First-principles data

According to r2SCAN+rVV10, Pt2TlS3 (space group R-3m, no. 166) has a principal component of the electric field gradient at the thallium site of -17.3 ×10²¹ V/m², an EFG asymmetry (Tl) of 0.00, a principal component of the electric field gradient at the sulfur site of -6.00 ×10²¹ V/m², an EFG asymmetry (S) of 0.15, a magnitude of e²qQ/h at the S site of 10.1 MHz and a highest ν_NQR(S) of 5.06 MHz. At the r²SCAN level, AlMgB4 (space group Pbam, no. 55) shows a principal component of the electric field gradient at the magnesium site of -0.45 ×10²¹ V/m², an EFG asymmetry (Mg) of 0.75, a magnitude of e²qQ/h at the Mg site of 2.14 MHz, a highest ν_NQR(Mg) of 0.590 MHz, a principal component of the electric field gradient at the aluminum site of -0.52 ×10²¹ V/m² and an EFG asymmetry (Al) of 0.43. According to r2SCAN+rVV10, Hg2RbBSe4 (space group I222, no. 23) has a principal component of the electric field gradient at the rubidium site of 1.53 ×10²¹ V/m², an EFG asymmetry (Rb) of 0.10, a magnitude of e²qQ/h at the Rb site of 4.93 MHz, a highest ν_NQR(Rb) of 2.47 MHz and a principal component of the electric field gradient at the boron site of 0.151 ×10²¹ V/m². At the r²SCAN level, Ga6Cu6Sc (space group Immm, no. 71) shows a principal component of the electric field gradient at the scandium site of -0.86 ×10²¹ V/m², an EFG asymmetry (Sc) of 0.07, a magnitude of e²qQ/h at the Sc site of 4.59 MHz and a highest ν_NQR(Sc) of 0.982 MHz. According to r²SCAN, In5Au2Sr (space group Immm, no. 71) has a principal component of the electric field gradient at the strontium site of 5.44 ×10²¹ V/m², an EFG asymmetry (Sr) of 0.06, a magnitude of e²qQ/h at the Sr site of 40.1 MHz and a highest ν_NQR(Sr) of 6.69 MHz. According to r²SCAN, Ir4ScLa (space group F-43m, no. 216) has a principal component of the electric field gradient at the lanthanum site of 0.00 ×10²¹ V/m² and a principal component of the electric field gradient at the scandium site of 0.00 ×10²¹ V/m². At the r²SCAN level, InAcNa2S4 (space group Imma, no. 74) shows a principal component of the electric field gradient at the indium site of 3.97 ×10²¹ V/m², an EFG asymmetry (In) of 0.54, a magnitude of e²qQ/h at the In site of 74.2 MHz, a highest ν_NQR(In) of 12.1 MHz, a principal component of the electric field gradient at the actinium site of -16.4 ×10²¹ V/m² and an EFG asymmetry (Ac) of 0.60. According to r²SCAN, Ba11C2N10 (space group P42/mnm, no. 136) has a principal component of the electric field gradient at the carbon site of -3.86 ×10²¹ V/m² and an EFG asymmetry (C) of 0.02. At the r²SCAN level, AlPt4Pd4 (space group I4/mmm, no. 139) shows a principal component of the electric field gradient at the palladium site of 1.74 ×10²¹ V/m², a magnitude of e²qQ/h at the Pd site of 27.8 MHz, a highest ν_NQR(Pd) of 7.37 MHz, a principal component of the electric field gradient at the aluminum site of 0.35 ×10²¹ V/m² and an EFG asymmetry (Al) of 0.00. At the r²SCAN level, MgNi7B3 (space group I41/amd) shows a principal component of the electric field gradient at the magnesium site of -0.85 ×10²¹ V/m², an EFG asymmetry (Mg) of 0.76, a magnitude of e²qQ/h at the Mg site of 4.10 MHz and a highest ν_NQR(Mg) of 1.13 MHz. At the r2SCAN+U level, PbCrO4B (space group Pnma, no. 62) shows a principal component of the electric field gradient at the lead site of 29.1 ×10²¹ V/m², an EFG asymmetry (Pb) of 0.68, a principal component of the electric field gradient at the chromium site of -6.16 ×10²¹ V/m², an EFG asymmetry (Cr) of 0.68, a magnitude of e²qQ/h at the Cr site of 22.4 MHz and a highest ν_NQR(Cr) of 12.0 MHz. At the r²SCAN level, W2AgCaO8 (space group P-1, no. 2) shows a principal component of the electric field gradient at the tungsten site of -18.5 ×10²¹ V/m² and an EFG asymmetry (W) of 0.97. At the r2SCAN+rVV10 level, Y6Pt2Te3S (space group C2/m) shows a principal component of the electric field gradient at the sulfur site of 1.19 ×10²¹ V/m², an EFG asymmetry (S) of 0.04, a magnitude of e²qQ/h at the S site of 2.00 MHz and a highest ν_NQR(S) of 1.00 MHz. According to r²SCAN, NiCoY (space group Imma, no. 74) has a principal component of the electric field gradient at the nickel site of -3.49 ×10²¹ V/m², an EFG asymmetry (Ni) of 0.18, a magnitude of e²qQ/h at the Ni site of 13.7 MHz and a highest ν_NQR(Ni) of 6.88 MHz. According to r²SCAN, RuBaAsF (space group P4/nmm, no. 129) has a principal component of the electric field gradient at the barium site of -7.79 ×10²¹ V/m², an EFG asymmetry (Ba) of 0.00, a magnitude of e²qQ/h at the Ba site of 44.5 MHz, a highest ν_NQR(Ba) of 22.2 MHz, a principal component of the electric field gradient at the ruthenium site of 3.18 ×10²¹ V/m² and an EFG asymmetry (Ru) of 0.00. According to r²SCAN, Sn4CuPt3Ba2 (space group P-4m2, no. 115) has a principal component of the electric field gradient at the barium site of 3.27 ×10²¹ V/m², an EFG asymmetry (Ba) of 0.40, a magnitude of e²qQ/h at the Ba site of 18.7 MHz, a highest ν_NQR(Ba) of 9.58 MHz, a principal component of the electric field gradient at the copper site of 0.76 ×10²¹ V/m² and an EFG asymmetry (Cu) of 0.00. According to r²SCAN, Cu2PtNi6 (space group C2/m, no. 12) has a principal component of the electric field gradient at the copper site of 1.44 ×10²¹ V/m², an EFG asymmetry (Cu) of 0.23, a magnitude of e²qQ/h at the Cu site of 7.64 MHz and a highest ν_NQR(Cu) of 3.85 MHz. According to r2SCAN+rVV10, ReK2Br4F2 (space group C2/m, no. 12) has a principal component of the electric field gradient at the potassium site of -1.24 ×10²¹ V/m², an EFG asymmetry (K) of 0.50, a magnitude of e²qQ/h at the K site of 1.80 MHz, a highest ν_NQR(K) of 0.937 MHz, a principal component of the electric field gradient at the rhenium site of -23.5 ×10²¹ V/m² and an EFG asymmetry (Re) of 0.00. According to r²SCAN, InCdIO6 (space group P-31c, no. 163) has a principal component of the electric field gradient at the iodine site of 2.45 ×10²¹ V/m², an EFG asymmetry (I) of 0.00, a magnitude of e²qQ/h at the I site of 40.8 MHz, a highest ν_NQR(I) of 12.2 MHz, a principal component of the electric field gradient at the oxygen site of 14.1 ×10²¹ V/m² and an EFG asymmetry (O) of 0.64. At the r2SCAN+rVV10 level, Rb5O2I (space group Cmcm, no. 63) shows a principal component of the electric field gradient at the oxygen site of -1.74 ×10²¹ V/m², an EFG asymmetry (O) of 0.97, a magnitude of e²qQ/h at the O site of 1.08 MHz, a highest ν_NQR(O) of 0.287 MHz, a principal component of the electric field gradient at the iodine site of -2.98 ×10²¹ V/m² and an EFG asymmetry (I) of 0.86. According to r²SCAN, Sn3Sc2 (space group Fdd2, no. 43) has a principal component of the electric field gradient at the scandium site of -0.97 ×10²¹ V/m², an EFG asymmetry (Sc) of 0.83, a magnitude of e²qQ/h at the Sc site of 5.17 MHz and a highest ν_NQR(Sc) of 1.03 MHz. At the r²SCAN level, Ag4Mg6Ca (space group P-6m2, no. 187) shows a principal component of the electric field gradient at the calcium site of -0.57 ×10²¹ V/m², an EFG asymmetry (Ca) of 0.00, a magnitude of e²qQ/h at the Ca site of 0.566 MHz and a highest ν_NQR(Ca) of 0.121 MHz. According to r²SCAN, Eu3K9Si12O32F2 (space group P-1, no. 2) has a principal component of the electric field gradient at the fluorine site of 0.57 ×10²¹ V/m² and an EFG asymmetry (F) of 0.87. At the r²SCAN level, OsNaKO4 (space group I-4, no. 82) shows a principal component of the electric field gradient at the potassium site of 0.65 ×10²¹ V/m², an EFG asymmetry (K) of 0.00, a magnitude of e²qQ/h at the K site of 0.946 MHz, a highest ν_NQR(K) of 0.473 MHz, a principal component of the electric field gradient at the sodium site of 0.31 ×10²¹ V/m² and an EFG asymmetry (Na) of 0.00. According to r²SCAN, Al3RhNiCoZr3 (space group P-6, no. 174) has a principal component of the electric field gradient at the rhodium site of 18.1 ×10²¹ V/m², an EFG asymmetry (Rh) of 0.00, a principal component of the electric field gradient at the aluminum site of 0.95 ×10²¹ V/m², an EFG asymmetry (Al) of 0.48, a magnitude of e²qQ/h at the Al site of 3.38 MHz and a highest ν_NQR(Al) of 0.974 MHz. At the r²SCAN level, Co15Fe2Sc2 (space group R-3m, no. 166) shows a principal component of the electric field gradient at the scandium site of 1.60 ×10²¹ V/m², an EFG asymmetry (Sc) of 0.00, a magnitude of e²qQ/h at the Sc site of 8.51 MHz, a highest ν_NQR(Sc) of 1.82 MHz, a principal component of the electric field gradient at the iron site of 0.19 ×10²¹ V/m² and an EFG asymmetry (Fe) of 0.00. According to r2SCAN+U+rVV10, MoCsH2Br8 (space group P-1, no. 2) has a principal component of the electric field gradient at the cesium site of -2.14 ×10²¹ V/m², an EFG asymmetry (Cs) of 0.38, a magnitude of e²qQ/h at the Cs site of 0.178 MHz, a highest ν_NQR(Cs) of 0.038 MHz, a principal component of the electric field gradient at the molybdenum site of 9.43 ×10²¹ V/m² and an EFG asymmetry (Mo) of 0.94. At the r²SCAN level, BaGeO2S (space group Cmcm, no. 63) shows a principal component of the electric field gradient at the barium site of -5.09 ×10²¹ V/m², an EFG asymmetry (Ba) of 0.61, a magnitude of e²qQ/h at the Ba site of 29.0 MHz, a highest ν_NQR(Ba) of 15.4 MHz, a principal component of the electric field gradient at the germanium site of 3.73 ×10²¹ V/m² and an EFG asymmetry (Ge) of 0.51. At the r²SCAN level, Tl2CrHf2S6 (space group C2/m) shows a principal component of the electric field gradient at the hafnium site of -3.45 ×10²¹ V/m², an EFG asymmetry (Hf) of 0.64, a magnitude of e²qQ/h at the Hf site of 281 MHz and a highest ν_NQR(Hf) of 57.6 MHz. At the r²SCAN level, Cu2Ag3In4 (space group C2/m) shows a principal component of the electric field gradient at the copper site of -2.08 ×10²¹ V/m², an EFG asymmetry (Cu) of 0.56, a magnitude of e²qQ/h at the Cu site of 11.1 MHz and a highest ν_NQR(Cu) of 5.82 MHz. According to r²SCAN, Y4Pd2Ag (space group R-3m) has a principal component of the electric field gradient at the palladium site of 0.76 ×10²¹ V/m², an EFG asymmetry (Pd) of 0.00, a magnitude of e²qQ/h at the Pd site of 12.1 MHz, a highest ν_NQR(Pd) of 3.62 MHz, a principal component of the electric field gradient at the silver site of 0.18 ×10²¹ V/m² and an EFG asymmetry (Ag) of 0.00. According to r²SCAN, Ga2Cu3La (space group Cmmm, no. 65) has a principal component of the electric field gradient at the lanthanum site of 3.09 ×10²¹ V/m², an EFG asymmetry (La) of 0.96, a magnitude of e²qQ/h at the La site of 15.4 MHz, a highest ν_NQR(La) of 2.97 MHz, a principal component of the electric field gradient at the gallium site of 3.68 ×10²¹ V/m² and an EFG asymmetry (Ga) of 0.15.